{"compound": "BaMoxW1−xO4 (x = 0.1)", "space_group": "I4_1/a", "system": "random solid solution", "method": "HSE06 hybrid DFT", "calculated band gap [eV]": 5.8}
{"compound": "tetragonal Mg2AgGaTe4", "space_group": "I-42m", "method": "r2SCAN meta-GGA", "calculated band gap [eV]": 1.7}
{"compound": "tetragonal Mg4RuGa5", "space_group": "I4mm", "method": "r2SCAN meta-GGA", "calculated band gap [eV]": 0.0}
{"compound": "tetragonal Zr2FePtBi2", "space_group": "I-42d", "method": "HSE06 hybrid DFT", "calculated band gap [eV]": 1.4}